Simulation summary

Pd14CuGe (Amm2) was studied in r2SCAN meta-GGA, where its formation energy equals -0.09 eV atom⁻¹.
Within r2SCAN with HSE06's shift, 63.8HfO2-19.5SiO2-8.1Al2O3-8.6TiO2 glass (mol%) (remark: a learned potential made the glass) is found to have a calculated optical band gap (Tauc) of 4.772 eV and a refractive index (633 nm) of 1.959.
Sr2GaIrO6 (C2/m) was studied in r2SCAN meta-GGA, where its Ga–O nearest-neighbor distance equals 1.96 angstrom, its Ir–O nearest-neighbor distance equals 1.96 angstrom and its Sr–O nearest-neighbor distance equals 2.53 angstrom.
The point defect N_O in pyrite-type ZnO2 (in equilibrium with the phases into which the crystal would decompose) was studied in r2SCAN with HSE06 band edges, where its midgap formation energy equals 3.21 eV.